alpha-arsenic triselenide; r2SCAN+D3(BJ); shortest Se–X distance (X in the first shell) 2.390 angstrom; longest Se bond length in the first coordination shell 2.447 angstrom